Calculated properties

Compound  Space group  Theory  Remark  Total magnetic moment per formula unit [μB]
EuSb₂O₄I  P4/mmm  LDA+U  other calculations of this phase find no net moment  6.0
Sr2YFeO6  Fm-3m  vdW-DF2  not the ground state  3.0
LaNb₇O₁₂  P2₁/c  r2SCAN+rVV10  -  0.00
Ti₂TaO  R3̄m  r2SCAN  -  0.00
NiCo2Al3  P-3m1  WC  -  0.97
TbInZrS₅  Pnma  r2SCAN  4f moments left out  0.00
PbSiTe₃  Cmc2₁  r2SCAN+rVV10  -  0.00
cubic SrMnO₃  -  PBE  not the ground state  3.00
Cs₄In₃AlSi₂P₈  P222  r2SCAN+rVV10  -  0.00
SmCrO3  Pnma  r2SCAN+U  4f moments left out  0.00
RbScTe2  P-3m1  r2SCAN+rVV10  -  0.00
Cu₃PS₄  Pmn2₁  r2SCAN  -  0.00
KSc2F7  Cmmm  PBE  -  0.00
V₅W₃O₂₀  P1̄  r2SCAN+U  -  3.00
Mn₃Co₄Ga  P4/mmm  SOGGA  -  12.08
MnCoPt₃Pd₃  P4̄m2  RPBE  another spin order may be lower  7.79
Na₂MnFeF₇  Imma  r2SCAN+U  -  0.00
K2ZnTe2  Ibam  HSE06  -  0.00
FePt₄  I4/m  LDA  -  3.66
Zn₃Bi  P1̄  r2SCAN+rVV10  -  0.00
Na2Zn2Mo2O9  P-3c1  HSE06  -  0.00
Tl₂AgScI₆  Fm3̄m  r2SCAN  -  0.00
MgFeO₄  Pnc2  optB88-vdW+U  another spin order may be lower  2.01
Na2La2V3O10  I4/mmm  PBE+U  other calculations of this phase find no net moment  2.99
KHf₃N₄  R3̄m  r2SCAN  -  0.00
Mn₂CoCu₃Ni₂  Fmmm  BEEF-vdW  another spin order may be lower  9.82
Li3ScTi4Co2Ni3Ge5  P1  r2SCAN+rVV10  -  0.00
Cs₄PtCl₂  I4/mmm  r2SCAN+rVV10  -  0.00
BaHf₂SnO₆  Cm  r2SCAN+rVV10  -  0.00
PuIn₂  Cmmm  HISS  not the ground state  0.00
CaFeO4  I41/a  HSE06  -  0.00
CoFe₂VO₆  P1̄  PBE+U  -  0.00